Calculations on monoclinic GaBNP (space group C2/m, monoclinic) with HSE06 yield a CBM effective mass of 0.43 m0.

With LDA (VWN), we obtain for rock-salt SrO (space group Fm-3m) (at 4 GPa) a CBM effective mass of 0.49 m0. In experiments on SrO (Fm-3m) at ambient pressure, the electron mass is 0.77 m_e (polaron, Hall mobility).

Calculations on K2InGaH4 (space group Amm2) with PBEsol yield a CBM effective mass of 0.13 m0.

Calculations on trigonal MnPtI₆ (space group P3̄1m, trigonal) with r2SCAN+U+rVV10 yield a CBM effective mass of 2.00 m0.

Calculations on orthorhombic HgCl₂·H₂O (space group Cmc2₁, orthorhombic) with r2SCAN+rVV10 yield a CBM effective mass of 0.49 m0.

Calculations on monoclinic Tl₂Ag₂PaSe₄ (space group C2/m, monoclinic) with r2SCAN+rVV10 yield a CBM effective mass of 0.34 m0.

With r²SCAN, we obtain for trigonal ordered Cs₀.₅Na₀.₅OsO₄ (space group P3̄m1, trigonal) a CBM effective mass of 13.00 m0.

With r2SCAN+U, we obtain for monoclinic ZnNiSi₂O₆ (space group C2/c, monoclinic) a CBM effective mass of 0.51 m0.

With r²SCAN, we obtain for monoclinic LiAl(SeO₄)₂ (space group C2/m, monoclinic) a CBM effective mass of 0.61 m0.

Calculations on trigonal ordered Cs₁.₅Rb₀.₅SeO₃ (space group P3̄m1, trigonal) with r2SCAN+rVV10 yield a CBM effective mass of 2.70 m0.

Calculations on triclinic Tl₂GeSe₃ (space group P1̄, triclinic) with HSE06 (remark: doubtful) yield a CBM effective mass of 0.42 m0.

Calculations on hexagonal BaH₆F₈ (space group P6̄2c, hexagonal) with r²SCAN yield a CBM effective mass of 0.59 m0.

With r²SCAN, we obtain for hexagonal BaMgOPo (space group P6₃mc, hexagonal) a CBM effective mass of 0.20 m0.

With r²SCAN, we obtain for cubic CsRbAuI (space group F4̄3m, cubic) a CBM effective mass of 0.43 m0.

Calculations on monoclinic C₆H₁₀S₂ (space group P2₁/c, monoclinic) (-0.75% equibiaxial strain in (001)) with HSE06+D3 yield a CBM effective mass of 0.80 m0.

Calculations on tetragonal Cs₂PbCrCl₆ (space group I4/m, tetragonal) with r2SCAN+U+rVV10 yield a CBM effective mass of 6.10 m0.

With r²SCAN, we obtain for tetragonal AgLi₂PS₄ (space group I4̄2m, tetragonal) a CBM effective mass of 0.68 m0.

Calculations on rhombohedral ordered Hg₀.₅Zn₀.₅Se₀.₅Te₀.₅ (space group R3m, rhombohedral) with HSE06 yield a CBM effective mass of 0.05 m0.

With HISS, we obtain for a 2D form of trigonal CoS₂O₆F₂ (space group P3̄, trigonal) (layer number N = 1) a CBM effective mass of 5.76 m0.

Calculations on monoclinic MnCl₂·2H₂O (space group C2/m, monoclinic) with r2SCAN+U+rVV10 yield a CBM effective mass of 0.44 m0.

Calculations on orthorhombic KGe₃As₃ (space group Pnma, orthorhombic) with r2SCAN+rVV10 yield a CBM effective mass of 0.36 m0.

Calculations on Ba2ZnZrTe5 (space group Cmc21) with r2SCAN+rVV10 yield a CBM effective mass of 0.49 m0.

Calculations on rhombohedral ordered ZnGa₁.₅Al₀.₅O₄ (space group R3̄m, rhombohedral) with r²SCAN yield a CBM effective mass of 0.28 m0.

With MS2, we obtain for half-Heusler TiPtGe (space group F4̄3m, cubic) (+2.4% shear deformation between [001] and [110]) (remark: doubtful) a CBM effective mass of 0.58 m0.

Calculations on orthorhombic BaCaMnTe₃ (space group Cmcm, orthorhombic) with r2SCAN+rVV10 yield a CBM effective mass of 0.54 m0.

Calculations on InTaOBr4 (space group C2) with HSEsol+SOC yield a CBM effective mass of 0.68 m0.

Calculations on ZnCdN4F4 (space group C2/m) with r2SCAN+D3(BJ) yield a CBM effective mass of 0.81 m0.

With r2SCAN+rVV10, we obtain for monoclinic C₁₆H₁₀Se₄ (space group P2₁/c, monoclinic) a CBM effective mass of 2.50 m0.

Calculations on monoclinic TlSrMnBr₅ (space group C2/c, monoclinic) with r2SCAN+U+rVV10 yield a CBM effective mass of 1.70 m0.

Calculations on monoclinic GeS₂ (space group P2₁/c, monoclinic) with LDA yield a CBM effective mass of 2.18 m0.

With SCAN, we obtain for Ga4AlAs5 (space group I-4) a CBM effective mass of 0.06 m0.

Calculations on C6H8N10O10 (space group P-1) (at 6 GPa) with rVV10 yield a CBM effective mass of 4.75 m0.